Computed values

TiGeSi (F222) | r²SCAN | unit cell volume (24 atoms): 357.4 Å³ | volume per atom: 14.89 Å³
Li8Ag (I4/mmm) | r²SCAN | unit cell volume: 328.3 Å³ | number of formula units Z: 2